Calculated properties

compound & symmetry & theory & result \\
\hline
Zn2Ga8Al & C2/m, no. 12 & r2SCAN & real part of the relative permittivity at 633 nm -22; ε″(633 nm) 37 \\
FeCo2Ni & R3m, no. 160 & optB88-vdW & DOS within ~0.4 eV of EF 1.150 states/eV per atom; spin polarization near EF -43.21 %; largest atomic spin magnetic moment 2.397 μ_B \\